Simulation summary

Task: estimate the r²SCAN result for Cd2GeP4 (space group Pnma).
Answer: compression modulus 62 GPa

Task: estimate the r²SCAN result for Sc2NiPtGa4 (space group Amm2).
Answer: compression modulus 125 GPa

Q: What does r²SCAN give for TaPdPt (space group Ama2)?
A: The compression modulus is 241 GPa.

Task: estimate the r²SCAN result for YBi2RuO8 (space group Cmmm).
Answer: compression modulus 142 GPa

Task: estimate the r²SCAN+rVV10 result for BaCaPdGa (space group R3m).
Answer: compression modulus 23 GPa

Task: estimate the GGA-PBEsol result for FeRuSi8 (space group Cmmm).
Answer: compression modulus 155 GPa

Task: estimate the GGA-PBEsol result for BaFeSi3 (space group I4mm).
Answer: compression modulus 96 GPa

Task: estimate the r²SCAN+rVV10 result for Ba2CuAuSb2 (space group P-6m2).
Answer: compression modulus 52 GPa

Task: estimate the MACE-MPA-0+D3(BJ) (machine-learned potential) result for Ga2Br4ICl (space group Cm).
Answer: compression modulus 18 GPa

Q: What does r²SCAN give for SrAg2ZnIn (space group Imm2)?
A: The compression modulus is 56 GPa.

Task: estimate the Stillinger-Weber (force field) result for CdHgZn2S4 (space group Cm).
Answer: compression modulus 78 GPa

Q: What does r²SCAN give for ZrNiAs2 (space group P4/nmm)?
A: The compression modulus is 138 GPa.

Q: What does r²SCAN+rVV10 give for Cu2AuTaTe4 (space group Pma2)?
A: The compression modulus is 36 GPa.

Task: estimate the r²SCAN result for ordered Hf0.75Zr0.25Zn (space group P4/mmm).
Answer: compression modulus 123 GPa

Q: What does PET-MAD-S 1.6 (machine-learned potential) give for Nb3V2W3 (space group Immm)?
A: The compression modulus is 163 GPa.

Task: estimate the r²SCAN+rVV10 result for Pt18Te17 (space group Cm).
Answer: compression modulus 57 GPa